Computed values

compound & symmetry & theory & result & measured \\
\hline
In2GaAlP4 & Cm & r2SCAN+D4 & lowest zone-center optical phonon frequency (negative if imaginary) 64.87 1/cm; mean high-frequency relative permittivity 8.887; isotropically averaged refractive index n(λ → ∞) 2.981 & - \\
AgZn₂GaS₄ & #121 & r2SCAN meta-GGA & electronic dielectric constant 5.85; ionic permittivity 3.00; n 2.42; birefringence magnitude 0.019; sub-gap reflectivity R 0.172; electronic polarizability 24.2 Å³ per formula unit & - \\
half-Heusler NbIrGe & - & PET-MAD-S 1.6 (machine-learned potential) & lowest zone-center optical phonon frequency (negative if imaginary) 189.5 1/cm & - \\
K₂S₂ & #189 & r2SCAN+rVV10 & modulus of rigidity 11.0 GPa; modulus of elasticity in tension 28.2 GPa; Poisson's ratio 0.29; density 1.98 g/cm³; incompressibility K 22.0 GPa; Ranganathan–Ostoja-Starzewski anisotropy index 0.22 & density 1.973 g/cm³ \\